DFT results

formula & space group & method & result \\
\hline
Hf2V3Ga & R-3m & r²SCAN & energy above the convex hull 40 meV per atom; energy of cohesion 5.12 eV per atom; density of states at the Fermi level 1.11 per eV per atom; γ$_{bare}$ 15.60 mJ/(mol K²); density 9.56 g/cm³; ΔE$_f$ with SOC -0.196 eV per atom \\
C3H10Mn2N2Se2 & Cmc21 & r2SCAN+rVV10 & lattice vibrational entropy at 50 K 38 J/(mol K); lattice vibrational entropy at 100 K 101 J/(mol K); lattice vibrational entropy at 200 K 200 J/(mol K); lattice vibrational entropy at 298 K 274 J/(mol K); lattice vibrational entropy at 600 K 448 J/(mol K); lattice vibrational entropy at 1000 K 618 J/(mol K) \\